DFT results

formula & symmetry & method & remark & total magnetic moment per formula unit [μB] \\
\hline
lead metagermanate & #36 & r2SCAN meta-GGA & - & 0.00 \\
CaV2O4 & Pnma & optB88-vdW & other calculations of this phase find no net moment & 4.00 \\
TiHf2O6 & #60 & r2SCAN meta-GGA & - & 0.00 \\
Mg4V6N12Te & I-43m & r2SCAN meta-GGA & - & 0.00 \\